DFT results

r2SCAN+rVV10 predicts that Cd2PbAs2 in #164 has a unit-cell volume of 124.9 Å³, a number of formula units Z of 1 and a volume per atom of 24.98 Å³.

MACE-MPA-0 (machine-learned potential) gives MgLu2Al in Fm-3m a unit-cell volume of 377.2 Å³ and a number of formula units Z of 4.

PBE predicts that TlGaSeTe in P4/mbm has a unit-cell volume of 481.7 Å³, a number of atoms in the cell of 16 and a volume per atom of 30.11 Å³.

r2SCAN+rVV10 gives Ba2SiTe2S2 in #11 a unit-cell volume of 439.0 Å³, a number of formula units Z of 2 and a volume per atom of 31.36 Å³.

LDA gives Ge3TiO8 in #10 a unit-cell volume (12 atoms) of 113.6 Å³.

r2SCAN+D3(BJ) predicts that FeB-type ZrGe has a unit-cell volume (8 atoms) of 148.1 Å³.

PBEsol predicts that Hf2ZrC2N in #156 has a unit-cell volume of 72.79 Å³, a number of formula units Z of 1 and a volume per atom of 12.13 Å³.

r2SCAN+rVV10 gives NaInHfBr6 in R3 a unit-cell volume (hexagonal axes, Z = 3) of 838.1 Å³ and a volume per atom of 31.04 Å³.

PBEsol predicts that B2NP in P3m1 has a unit-cell volume of 34.77 Å³ and a number of formula units Z of 1.

r2SCAN+U+rVV10 predicts that FeScO3 in #160 has a unit-cell volume (hexagonal axes) of 168.3 Å³, a number of atoms in the cell of 15 and a volume per atom of 11.22 Å³.

LDA gives Mg4As2Se in #123 a unit-cell volume of 153.2 Å³, a number of formula units Z of 1 and a volume per atom of 21.88 Å³.

r2SCAN+rVV10 gives ZrBr4 in #29 a unit-cell volume (20 atoms) of 640.0 Å³ and a volume per atom of 32.00 Å³.

HSEsol predicts that CdZnP4 in #5 has a unit-cell volume of 258.8 Å³ and a number of formula units Z of 2.

r2SCAN+SOC predicts that PdAgSn4 in #123 has a unit-cell volume (Z = 1) of 144.1 Å³.

PET-OMat-S (machine-learned potential) gives Zr4H5 in #111 a unit-cell volume of 106.6 Å³, a number of formula units Z of 1 and a volume per atom of 11.85 Å³.

r2SCAN predicts that Al7N2P2As3 in #8 has a unit-cell volume of 498.6 Å³ and a number of atoms in the cell of 28.

PBEsol gives CrRu6Pd2 in Immm a unit-cell volume (Z = 2) of 240.9 Å³.

r2SCAN predicts that ReSTe in F-43m has a unit-cell volume (48 atoms) of 1041 Å³.

r2SCAN predicts that Al7N2P5 in #160 has a unit-cell volume (hexagonal axes, 42 atoms) of 733.2 Å³.

MACE-MPA-0 (machine-learned potential) gives Rh6Pt in #12 a unit-cell volume of 200.4 Å³ and a number of formula units Z of 2.

r2SCAN gives ordered SnS0.5Te0.5 in #123 a unit-cell volume of 115.0 Å³ and a number of atoms in the cell of 4.

r2SCAN+rVV10 gives Zn5Te3Se2 in C2 a unit-cell volume of 514.2 Å³ and a number of formula units Z of 2.

r2SCAN gives Bi2MgSnO6 in #146 a unit-cell volume (hexagonal axes, Z = 3) of 400.5 Å³.

PBEsol predicts that Ta3RuSn2C in #227 has a unit-cell volume of 1761 Å³, a number of atoms in the cell of 112 and a volume per atom of 15.72 Å³.

r2SCAN gives NiCu2Sn3 in Cmmm a unit-cell volume of 218.9 Å³ and a number of atoms in the cell of 12.

LDA gives NbSn3SSe7 in #156 a unit-cell volume (Z = 1) of 278.5 Å³.

HSE06 predicts that Ag4SnSb in #123 has a unit-cell volume (Z = 1) of 123.3 Å³ and a volume per atom of 20.55 Å³.

r2SCAN gives ordered Pb2MgS1.5Se1.5 in #12 a unit-cell volume of 604.6 Å³ and a number of atoms in the cell of 24.

r2SCAN+U gives Li3CoF5 in #2 a unit-cell volume (Z = 4) of 354.2 Å³.

optB86b-vdW predicts that Ca2PdBr2 in #164 has a unit-cell volume (5 atoms) of 144.8 Å³ and a volume per atom of 28.96 Å³.

PET-OMat-S (machine-learned potential) gives Sn2CGe in #115 a unit-cell volume (Z = 2) of 180.3 Å³.

r2SCAN predicts that Mg2AsBiO6 in #146 has a unit-cell volume (hexagonal axes) of 340.1 Å³, a number of atoms in the cell of 30 and a volume per atom of 11.34 Å³.